compound  space group  experiment  theory  calculated band gap [eV]
monoclinic Sr₆Te₃S₂Se  C2, #5  -  PBEsol  1.64
Zr2TeS3  C2/m  -  HSE06  0.45
monoclinic SnSi₂  P2/m, #10  -  HSE06  0.46
A-site-ordered perovskite LaCu₃Mn₄O₁₂  -  -  r2SCAN+U  0.00
monoclinic S  P2₁/c, #14  S (Fddd): band gap 2.65 eV (direct)  r2SCAN+D3(BJ)  2.52
orthorhombic Y₂ZnIn  Amm2, #38  -  HSE12  0.00
rhombohedral Ge₃Si  R-3m, #166  -  HISS+SOC  1.12
monoclinic Na₂YScTe₄  P2/m, #10  -  HSE06  1.59